Simulation summary

Within PET-MAD-S 1.6 (machine-learned potential), Cd3 S1 Te4 Zn2 (space group No. 8) (-3.6% biaxial strain parallel to (010)) is found to have an average volume per atom of 29.1 Å^3/atom.
Within r²SCAN+rVV10, Co1 Si1 Te4 (space group No. 12) is found to have a net magnetic moment μ of 0.00 μ_B/atom.
Within r2SCAN, Ca1 F4 Na1 (space group No. 12) is found to have an electron effective mass mn* (density of states) of 4.9 m_e, an electron effective density of states (Nc) at room temperature of 2.7e+20 cm⁻³, an effective hole mass of 1.3 m_e, a hole density-of-states effective mass of 2.3 m_e, an effective density of states for holes at room temperature of 8.6e+19 cm⁻³ and an energy separation to the next valence band of the same spin of 0.30 eV.
Mg at the Hf position adjacent to W at the Hf position in monoclinic hafnium(IV) oxide was studied in r2SCAN (remark: the host may rearrange around Mg_Hf–W_Hf(+2)), where its metastable (2+/+) thermodynamic transition level above the valence band edge equals 0.13 eV.
Within r2SCAN, La2Ta3Si4 (space group P21/c) is found to have a ħω_p (intraband, unscreened) of 2.28 eV, a smallest principal Drude plasma energy ħω_p of 1.94 eV, a lowest plasmon energy of 15.85 eV, a solar absorptance at zero transmittance of 47 %, a T_vis of a 10 nm film of 24 % and a width of the photon-energy range with hyperbolic dispersion of 0.00 eV.
Within HSE06+SOC, holes in Ca2In2O5 (space group Ima2) is found to have an absolute Seebeck coefficient S(T = 900 K) at doping level N = 1e+18 cm⁻³ of 647 uV/K, an absolute Seebeck coefficient S(T = 900 K) at doping level N = 1e+19 cm⁻³ of 449 uV/K, an absolute Seebeck coefficient S(T = 900 K) at doping level N = 1e+20 cm⁻³ of 250 uV/K and an absolute Seebeck coefficient S(T = 900 K) at doping level N = 1e+21 cm⁻³ of 64 uV/K.
Mg4ZnO5 (space group Immm) (-1% biaxial strain in the (010) plane) was studied in PBEsol, where its lowest zone-centre optic mode frequency (negative when imaginary) equals 146.6 cm-1, its directionally averaged lattice thermal conductivity κL at room temperature equals 20.12 W/(m K) and its lattice thermal conductivity (κxx + κyy + κzz)/3 at room temperature with one isotope per element equals 20.95 W/(m K).
Holes in O12 Sr4 Ti3 Zr1 (space group No. 47) was studied in HSE06+SOC, where its maximum PF/τ at room temperature equals 24 ×10¹⁰ W/(m K² s), its maximum PF/τ at 600 K equals 45 ×10¹⁰ W/(m K² s) and its maximum PF/τ at 900 K equals 60 ×10¹⁰ W/(m K² s).
amorphous Hf55Zr32Si13 oxide was studied in r²SCAN+rVV10 (remark: a learned potential made the glass), where its mass density ρm equals 7.414 g/cm3, its Young modulus equals 140.310 GPa, its mean cation coordination number equals 6.235, its mean bond length equals 2.080 angstrom and its energy of formation from the elements equals -3.597 eV atom⁻¹.
F7 La1 Ti1 (space group No. 14) was studied in HSE06, where its computed E_gap equals 6.72 eV.
Interstitial F in Gd3AlO6 (space group Cmc21) was studied in r2SCAN (remark: may include the filling of a band), where its E_bind (single F interstitial) equals 0.96 eV.
Within r2SCAN, Ge1 La2 Ni1 (space group No. 62) is found to have an imaginary part of the interband dielectric function at 0.5 eV of 39, an imaginary part of the interband dielectric function at 0.75 eV of 34, an imaginary part of the interband dielectric function at 1 eV of 32, an imaginary part of the interband dielectric function at 1.25 eV of 29, an imaginary part of the interband dielectric function at 1.5 eV of 24 and an imaginary part of the interband dielectric function at 2 eV of 18.
Pt6AlSn (space group P4/mmm) was studied in r2SCAN (remark: metallic, and in good metals electrons carry most of the heat), where its B/G ratio equals 2.87, its P-wave velocity VP equals 4.40 km s⁻¹, its vt equals 2.14 km s⁻¹, its average speed of sound equals 2.41 km s⁻¹, its θD equals 288 K and its glass limit of κ_lat equals 0.78 W/(m K).
Ag1 Cl6 Li2 V1 (space group No. 146) was studied in r²SCAN+U, where its Curie temp. equals 2.3 K, its MFA critical temperature Tc equals 3.3 K, its ΘCW equals 3.3 K, its energy width of the spin-wave spectrum equals 2.2 meV, its spin-wave stiffness coefficient equals 4.4 meV Å² and its micromagnetic exchange constant equals 0.02 pJ/m.
O6 Sc2 W1(110) (space group No. 136) (O termination above 2 O, from the bulk band edges) was studied in HSE06, where its surface ionisation energy equals 8.25 eV.
Sb on Si's site in Fe2TiSi (space group Fm-3m) (in the growth that favours it most) was studied in r²SCAN with HSE06 band edges, where its defect formation energy E^f for a mid-gap Fermi level equals 1.61 eV.